Calculated properties

According to r2SCAN + SOC, holes in YAgS2 (space group P3m1) has a thermopower S with 1e+18 carriers/cm³ at room temperature of 648 μV/K, a thermopower S with 1e+19 carriers/cm³ at room temperature of 450 μV/K, a thermopower S with 1e+20 carriers/cm³ at room temperature of 254 μV/K and a thermopower S with 1e+21 carriers/cm³ at room temperature of 81 μV/K.